Q: What does DFT (r2SCAN) give for rocksalt MgSe in Fm-3m (uniaxial strain ε = -1.5% along [111])?
A: The average κL at 300 K is 11.43 W/m·K, the lattice thermal conductivity κ⊥ (normal to c) at 300 K is 11.17 W/m·K, the phonon thermal conductivity along the c-axis at 300 K is 11.95 W/m·K and the mean phonon thermal conductivity κph at 300 K, excluding phonon-isotope scattering is 11.83 W/m·K.

Task: estimate the DFT (r2SCAN) result for MgRhSi (magnesium rhodium silicide) in P4/nmm.
Answer: DOS(EF) 0.41 per eV per atom

Task: estimate the r2SCAN+rVV10 shifted to the HSE06 gap result for Cs2CuScCl6 (cesium copper scandium chloride) in Fm-3m.
Answer: long-wavelength limit of the optical refractive index n∞ 1.86, clamped-ion dielectric permittivity ε(∞) 3.44, index of refraction at 589 nm 1.90, Abbe coefficient 25, optical absorption edge at 1 μm⁻¹ (direct transitions only) 3.81 eV and calculated E_onset − Eg 0.07 eV

Q: What does DFT (r2SCAN) give for intermetallic La2MgNi2 in P4/mbm?
A: The highest phonon frequency ω_max is 213 cm⁻¹, the phonon band center is 106 cm⁻¹, the Debye temperature from the mean lattice vibrational frequency is 204 K, the largest gap in the vibrational density of states (VDOS) is 30 cm⁻¹, the zero-point energy correction is 19.8 meV per atom and the specific heat at constant volume at 298 K is 0.290 kJ/(kg K).